Calculated properties

Task: estimate the r2SCAN+rVV10 result for La2ZnSb (Amm2, #38).
Answer: electronic density of states at the Fermi level N(EF) 0.75 per eV per atom

Q: What does DFT (r2SCAN) give for LaYGaAl (Amm2, #38)?
A: The electronic density of states at the Fermi level N(EF) is 0.64 per eV per atom.

Q: What does DFT (r2SCAN) give for Mg6Pd2Zn (P-3m1)?
A: The electronic density of states at the Fermi level N(EF) is 0.28 per eV per atom.

Q: What does DFT (r2SCAN) give for Cu3P (P-3m1, #164)?
A: The electronic density of states at the Fermi level N(EF) is 0.11 per eV per atom.

Task: estimate the DFT (r2SCAN) result for Zr2IrIn (P4/mmm, #123).
Answer: electronic density of states at the Fermi level N(EF) 0.56 per eV per atom

Q: What does DFT (r2SCAN) give for La3Al2O7 (I4/mmm, #139)?
A: The electronic density of states at the Fermi level N(EF) is 0.19 per eV per atom.

Q: What does DFT (r2SCAN) give for Y2Zr2GaSb (I4mm, #107)?
A: The electronic density of states at the Fermi level N(EF) is 0.85 per eV per atom.

Task: estimate the DFT (r2SCAN) result for SrCaAg4In2 (R-3m, #166).
Answer: electronic density of states at the Fermi level N(EF) 0.41 per eV per atom

Q: What does DFT (r2SCAN) give for MnAu4Zn7 (P-1)?
A: The electronic density of states at the Fermi level N(EF) is 0.27 per eV per atom.

Q: What does DFT (r2SCAN) give for ZrSiAs (Pnma, #62)?
A: The electronic density of states at the Fermi level N(EF) is 0.45 per eV per atom.

Task: estimate the DFT (r2SCAN) result for LaMnCuSi2 (I-4m2).
Answer: electronic density of states at the Fermi level N(EF) 0.42 per eV per atom

Q: What does DFT (r2SCAN) give for ScCuZnIn (F-43m, #216)?
A: The electronic density of states at the Fermi level N(EF) is 0.29 per eV per atom.

Q: What does DFT (r2SCAN) give for La2Pd5Sn2 (P4/mmm)?
A: The electronic density of states at the Fermi level N(EF) is 0.47 per eV per atom.

Task: estimate the DFT (r2SCAN) result for TaNbNiP (P21/m, #11).
Answer: electronic density of states at the Fermi level N(EF) 0.48 per eV per atom

Q: What does DFT (r2SCAN) give for Ti3NbAl2C2 (P3m1, #156)?
A: The electronic density of states at the Fermi level N(EF) is 0.33 per eV per atom.

Task: estimate the DFT (r2SCAN) result for Pt9CuAl2 (P4/mmm, #123).
Answer: electronic density of states at the Fermi level N(EF) 0.87 per eV per atom

Q: What does DFT (r2SCAN) give for Ca2Ni3 (Immm, #71)?
A: The electronic density of states at the Fermi level N(EF) is 0.57 per eV per atom.

Task: estimate the DFT (r2SCAN) result for Y10CoAl3 (P63/mmc, #194).
Answer: electronic density of states at the Fermi level N(EF) 0.77 per eV per atom

Task: estimate the r2SCAN+rVV10 result for CaGaBi2 (P4/nmm, #129).
Answer: electronic density of states at the Fermi level N(EF) 0.34 per eV per atom

Q: What does r2SCAN+U give for cubic BaFeO3 (Pm-3m)?
A: The electronic density of states at the Fermi level N(EF) is 0.17 per eV per atom.

Task: estimate the DFT (r2SCAN) result for Ni2GaAl3 (P-4m2, #115).
Answer: electronic density of states at the Fermi level N(EF) 0.41 per eV per atom

Task: estimate the DFT (r2SCAN) result for Zn3SiAs4 (Pmn21, #31).
Answer: electronic density of states at the Fermi level N(EF) 0.46 per eV per atom

Q: What does DFT (r2SCAN) give for Zr8O3N (C2/m, #12)?
A: The electronic density of states at the Fermi level N(EF) is 0.27 per eV per atom.

Task: estimate the DFT (r2SCAN) result for Eu3Rh (Pnma, #62).
Answer: electronic density of states at the Fermi level N(EF) 0.91 per eV per atom

Task: estimate the DFT (r2SCAN) result for Rb2Zn3BeF12 (R-3m, #166).
Answer: electronic density of states at the Fermi level N(EF) 0.26 per eV per atom

Task: estimate the DFT (r2SCAN) result for La2Ni3Ga4Al (P-4m2, #115).
Answer: electronic density of states at the Fermi level N(EF) 0.64 per eV per atom

Q: What does DFT (r2SCAN) give for Zr2Pd2Bi (P4/mbm, #127)?
A: The electronic density of states at the Fermi level N(EF) is 0.45 per eV per atom.

Task: estimate the DFT (r2SCAN) result for LaTiGe (P4/nmm).
Answer: electronic density of states at the Fermi level N(EF) 0.51 per eV per atom

Task: estimate the DFT (r2SCAN) result for Sc12FeIn3 (Cmmm, #65).
Answer: electronic density of states at the Fermi level N(EF) 0.67 per eV per atom

Task: estimate the DFT (r2SCAN) result for LaAgHg (P-6m2, #187).
Answer: electronic density of states at the Fermi level N(EF) 0.48 per eV per atom

Q: What does DFT (r2SCAN) give for HfMnAl2 (Cmcm, #63)?
A: The electronic density of states at the Fermi level N(EF) is 0.26 per eV per atom.

Q: What does r2SCAN+U give for CaYMn2O6 (Pmc21, #26)?
A: The electronic density of states at the Fermi level N(EF) is 0.15 per eV per atom.